DFT (LDA) gives cubic ZrRuOsAl (No. 216) (lattice parameters set to ZrRuFeAl values) a D(E) averaged from about 0.2 eV below to about 0.2 eV above E_F of 0.715 states/eV per atom and an average v_F of 4.221 10⁵ m/s.